First-principles data

According to r2SCAN with HSE06's shift, glassy GeSiAsSe (atomic ratio Ge:Si:As:Se = 9:10:27:54) (remark: a learned potential made the glass) has a n at 1550 nm of 2.611. At the r2SCAN with HSE06's shift level, amorphous Ge34As32Te34 (remark: a learned potential made the glass) shows a n at 1550 nm of 4.348. According to r2SCAN with HSE06's shift, glassy SbPSeS (atomic ratio Sb:P:Se:S = 55:8:25:12) (remark: a learned potential made the glass) has a n at 1550 nm of 4.599. At the r2SCAN with HSE06's shift level, glassy GeSbTe (atomic ratio Ge:Sb:Te = 22:39:39) (remark: a learned potential made the glass) shows a n at 1550 nm of 5.595. According to r2SCAN with HSE06's shift, amorphous Ge29Ga28Te26Se17 (remark: a learned potential made the glass) has a n at 1550 nm of 3.677. At the r2SCAN with HSE06's shift level, amorphous As15Ge13Se72 (remark: a learned potential made the glass) shows a n at 1550 nm of 2.556. At the r2SCAN with HSE06's shift level, amorphous Ge6Te83Se11 (remark: a learned potential made the glass) shows a n at 1550 nm of 4.579. According to r2SCAN with HSE06's shift, amorphous As42Se58 (remark: a learned potential made the glass) has a n at 1550 nm of 2.842. At the r2SCAN with HSE06's shift level, amorphous As30Sb15Ga5Se50 (remark: a learned potential made the glass) shows a n at 1550 nm of 3.132. At the r2SCAN with HSE06's shift level, amorphous Ge46Te54 (remark: a learned potential made the glass) shows a n at 1550 nm of 4.768. At the r2SCAN with HSE06's shift level, amorphous Sb15Ge9S44Te32 (remark: a learned potential made the glass) shows a n at 1550 nm of 3.321. According to r2SCAN with HSE06's shift, glassy GeSbTe (atomic ratio Ge:Sb:Te = 36:28:36) (remark: a learned potential made the glass) has a n at 1550 nm of 5.261. According to r2SCAN with HSE06's shift, amorphous Ge36Te64 (remark: a learned potential made the glass) has a n at 1550 nm of 4.571. At the r2SCAN with HSE06's shift level, glassy GeAsSe (atomic ratio Ge:As:Se = 36:30:34) (remark: a learned potential made the glass) shows a n at 1550 nm of 3.710. At the r2SCAN with HSE06's shift level, glassy GeAsTeS (atomic ratio Ge:As:Te:S = 21:49:20:10) (remark: a learned potential made the glass) shows a n at 1550 nm of 4.043. At the r2SCAN with HSE06's shift level, glassy GeTeSe (atomic ratio Ge:Te:Se = 33:10:57) (remark: a learned potential made the glass) shows a n at 1550 nm of 2.684.